V3Ir [Fm-3m] / r2SCAN meta-GGA / cell volume: 212.4 Å³ / number of formula units Z: 4 / volume per atom: 13.28 Å³
CaScSe2 [P4/nmm] / r2SCAN meta-GGA / cell volume (Z = 2): 183.8 Å³
Li2CrO3 [Fddd] / r2SCAN+U / cell volume (Z = 16): 800.6 Å³
K3RbMgAs2 [R3m] / GGA-PBEsol / cell volume (hexagonal axes): 819.1 Å³ / number of atoms in the cell: 21
HfTiZr2Se2O10 [Cm] / r2SCAN+D3(BJ) / cell volume: 412.5 Å³ / number of formula units Z: 2
SnGe3O8 [P2/m] / GGA-PBEsol / cell volume (12 atoms): 121.1 Å³
rutile MgF2 [P4_2/mnm] / DFT-LDA / cell volume (Z = 2): 62.57 Å³ / volume per atom: 10.43 Å³
Ta6Co7 [R-3m] / r2SCAN+rVV10 / cell volume (hexagonal axes): 520.6 Å³ / number of atoms in the cell: 39
K5HCl4 [R-3m] / r2SCAN meta-GGA / cell volume (hexagonal axes): 888.3 Å³ / number of atoms in the cell: 30 / volume per atom: 29.61 Å³
Na2BaSiSe4 [I-42m] / HSE06 hybrid DFT / cell volume (16 atoms): 451.9 Å³
B2 NiAl [Pm-3m] / WC / cell volume: 23.49 Å³ / number of formula units Z: 1 / volume per atom: 11.75 Å³
ThRuSi3 [I4mm] / r2SCAN meta-GGA / cell volume (Z = 2): 177.0 Å³
Zr3Te4 [R-3m] / vdW-DF3-opt1 / cell volume (hexagonal axes, 21 atoms): 574.8 Å³
Hg5S3SeTe [R3m] / GGA-PBEsol / cell volume (hexagonal axes, 30 atoms): 666.4 Å³
CaSiN2 [P2_12_12_1] / HSE06 hybrid DFT / cell volume (16 atoms): 190.7 Å³
Hg3Se2S [Cc] / r2SCAN+rVV10 / cell volume (Z = 4): 667.4 Å³